Task: estimate the SOGGA11 result for CaNi3 (space group R-3m) (remark: doubtful).
Answer: magnetic moment per formula unit 0.69 μB

Q: What does r2SCAN+rVV10 give for ErOI (space group P4/ncc) (remark: 4f moments left out)?
A: The magnetic moment per formula unit is 0.00 μB.

Q: What does PBEsol give for O2 V1 (space group P2₁/c)?
A: The magnetic moment per formula unit is 1.00 μB.

Q: What does r2SCAN give for B1 Ru1 Ta1 (space group Pmma)?
A: The magnetic moment per formula unit is 0.00 μB.

Task: estimate the r2SCAN+rVV10 result for MgNi2Sn (space group Fm-3m).
Answer: magnetic moment per formula unit 0.00 μB

Q: What does r2SCAN give for C1 Li1 Na1 O3 (space group P-62m)?
A: The magnetic moment per formula unit is 0.00 μB.

Q: What does r2SCAN+U give for Ce1 Cs1 F6 Tl2 (space group P2₁/c)?
A: The magnetic moment per formula unit is 1.0 μB.

Q: What does OFR2 give for B2 Mn1 (space group P6₃/mmc) (remark: other calculations of this phase find no net moment)?
A: The magnetic moment per formula unit is 0.8 μB.